Calculated properties

Hf2SiGeO8 (space group P2/m) by PBEsol => volume of the conventional unit cell 126.2 Å³, number of formula units Z 1
CoRu2Sb (space group P4/mmm) by PET-OMat-S (machine-learned potential) (remark: not the ground state) => conventional cell volume (Z = 1) 59.04 Å³
cubic CaGeO3 perovskite (space group Pm-3m) by AFQMC => volume of the unit cell 52.02 Å³, number of atoms in the cell 5
GaN (space group C2/m) by PBEsol (remark: doubtful: it relaxed to a cell whose proportions differ from the given one's by over 8%) => unit cell volume 94.91 Å³, number of formula units Z 4
Rb2TlPaF8 (space group I-4m2) by r2SCAN => unit cell volume (Z = 2) 464.9 Å³, volume per atom 19.37 Å³
PbO (space group Amm2) by PET-OMAD-S (machine-learned potential) => cell volume (Z = 6) 282.0 Å³, volume per atom 23.50 Å³
MgHf2Zn (space group P4mm) by MACE-MPA-0 (machine-learned potential) => volume of the unit cell 81.11 Å³, number of atoms in the cell 4
Zn4Si3GeN8 (space group P1) by r2SCAN => cell volume 168.9 Å³, number of formula units Z 1
BN (space group Fmm2) by vdW-DF3-opt2 => unit cell volume 71.48 Å³, number of atoms in the cell 8, volume per atom 8.934 Å³
CsHgScTe3 (space group Cmcm) by r²SCAN+rVV10 => volume of the conventional unit cell 834.7 Å³, number of formula units Z 4
AcNiSn2 (space group Cmcm) by r2SCAN => cell volume (Z = 4) 398.9 Å³, volume per atom 24.93 Å³
NiCu5 (space group P4/mmm) by PBEsol => cell volume (Z = 1) 66.58 Å³
Na2CdGe2Se6 (space group Cc) by r²SCAN+rVV10 => unit cell volume 1194 Å³, number of atoms in the cell 44, volume per atom 27.14 Å³
WAu (space group Pm-3m) by PBEsol => cell volume V 32.71 Å³, number of atoms in the cell 2, volume per atom 16.36 Å³
MgSnN2 (space group P3m1) by PBEsol => unit cell volume 56.00 Å³, number of formula units Z 1, volume per atom 14.00 Å³
SrRhAgP (space group P4/nmm) by r2SCAN => volume of the conventional unit cell (Z = 2) 171.0 Å³
SrMn2PtTe6 (space group P-3m1) by r2SCAN => unit cell volume 316.7 Å³, number of atoms in the cell 10
MgCdCu2O4 (space group Pm) by r2SCAN (remark: doubtful) => cell volume V 98.86 Å³, number of atoms in the cell 8
K10MgSc8GeS20 (space group P2) by HSE06 => conventional cell volume (Z = 1) 914.0 Å³
In4Pb3GeTe4 (space group Cm) by r²SCAN+rVV10 => unit-cell volume 865.1 Å³, number of formula units Z 2, volume per atom 36.04 Å³
Sr23CoNb4O32 (space group Cm) by r2SCAN => unit cell volume 2066 Å³, number of atoms in the cell 120
Y2O3 (space group R-3c) by PBEsol => conventional cell volume (hexagonal axes) 428.2 Å³, number of formula units Z 6
RuPtAl2 (space group P4/mmm) by r2SCAN => unit cell volume 54.42 Å³, number of formula units Z 1
In2Al3As5 (space group Pmn21) by r²SCAN+rVV10 => unit-cell volume (20 atoms) 495.0 Å³
RhTaMoO7 (space group P-1) by r²SCAN+rVV10 => cell volume V 225.6 Å³, number of formula units Z 2
W2RuPt (space group P4/mmm) by MS-B86bl => unit cell volume (Z = 1) 59.23 Å³
NiAg71Al8 (space group Pm) by r2SCAN => conventional cell volume 1355 Å³, number of atoms in the cell 80, volume per atom 16.94 Å³
NiPtSi4 (space group P4/mmm) by r2SCAN => volume of the unit cell 87.14 Å³, number of formula units Z 1
GeSnO4 (space group Cmmm) by LDA => unit-cell volume 125.8 Å³, number of atoms in the cell 12, volume per atom 10.49 Å³
WC-type MoN (space group P-6m2) by r2SCAN => unit-cell volume 20.23 Å³, number of formula units Z 1
ZrGe16Si15S48 (space group P1) by r²SCAN+D4 => unit cell volume (80 atoms) 1899 Å³
Ga4Si7P12Te4 (space group P-43n) by r²SCAN+rVV10 => unit cell volume (Z = 2) 1018 Å³